| crystal | space group | theory | result |
|---|---|---|---|
| KTaO3(110) grown on HoNiSb(110) | - | r²SCAN+rVV10 | work of separation (WoS) 1.50 J/m^2; d_min (film–substrate) 1.99 Å; potential step due to the interface dipole -1.35 eV |
| monoclinic HfSe2 | P2_1/c | r2SCAN meta-GGA | mean separation ⟨d⟩ between hafnium and its 7 closest neighbors 2.735 Å |
| CaFe2Al2C | P4/mmm | r2SCAN meta-GGA | computed VBM–CBM gap 0.00 eV |
| tetragonal Ba2SrGaO | P4/mmm | r²SCAN+rVV10 | mean Bader charge on barium atoms 1.12 e; mean Bader charge on strontium atoms 1.28 e; mean Bader charge on gallium atoms -2.01 e; mean Bader charge on oxygen atoms -1.52 e |